DFT results

| compound | space group | functional | remark | result |
|---|---|---|---|---|
| EuH2 (europium(II) hydride) | Pnma | PBEsol+U+SOC | - | magnetic moment per formula unit 6.96 μB |
| L12 Ni3Pt | - | GGA-PBE | - | magnetic moment 2.50 μB per formula unit |
| lithium nickel iron oxide (Li4Ni3Fe4O11) | I4mm | r2SCAN+U | - | magnetic moment 0.00 μB per formula unit |
| K2VCl3F | Immm | GGA-PBEsol | not the ground state | net magnetic moment 3.00 μB per formula unit |
| ZrUS2Se2 | Pmn21 | HSE | another spin order may be lower | magnetic moment 2.00 μB per formula unit |
| intermetallic Cr3Ni7 | C2/m | r²SCAN | - | magnetic moment 0.00 μB/formula unit |
| intermetallic TaVPt6 | Cmmm | r²SCAN | another spin order may be lower | net moment per formula unit 1.26 μB |
| SrBe(CN2)2 | I4/mcm | r²SCAN | - | magnetic moment per formula unit 0.00 μB |
| lanthanum tin silicide (La3SnSi) | I4/mcm | r2SCAN+rVV10 | the magnetic order is undecided | magnetic moment per formula unit 0.53 μB |
| barium strontium antimonide (BaSrSb) | I4/mmm | r2SCAN+rVV10 | - | total magnetic moment 0.00 μB per formula unit |
| Ag4VO4Cl | I-4 | r2SCAN+rVV10 | - | net magnetic moment 0.00 μB/formula unit |
| Cd8Ga7SbP8S8 | P1 | r2SCANh | - | total magnetic moment 0.00 μB per formula unit |
| BaMn2As2 (barium manganese arsenide) | I4/mmm | MS2 | in its own antiferromagnetic order | magnetic moment 0.00 μB/formula unit |
| Sc2Hf4TiTaN10 | Cm | r²SCAN | - | magnetic moment 0.00 μB per formula unit |
| intermetallic Rh3Cu5 | Cmmm | GGA-PBEsol | doubtful | net moment per formula unit 1.14 μB |
| Ti7Al | Fm-3m | r²SCAN | - | total magnetic moment 0.35 μB/formula unit |
| intermetallic VCoRhPt | Pmmm | r²SCAN | - | net magnetic moment 0.78 μB/formula unit |
| RbY(SeO3)2 | Pnma | r²SCAN | - | net moment per formula unit 0.00 μB |
| Sr2NiIrO6 | P21/c | r2SCAN+U | - | net moment per formula unit 0.00 μB |
| raspite (lead tungstate) | P21/c | r2SCAN+rVV10 | - | magnetic moment per formula unit 0.00 μB |
| K2CdSiO4 | Pca21 | r2SCAN+rVV10 | - | total spin moment per formula unit 0.00 μB |
| Mo3BN5 | P-3 | r²SCAN | - | magnetic moment 0.13 μB/formula unit |
| In4GeSb2Te | I-42m | r²SCAN | - | total spin moment per formula unit 0.00 μB |
| VFe3 | I4/mmm | r2SCAN+rVV10 | doubtful; another spin order may be lower | magnetic moment 5.89 μB/formula unit |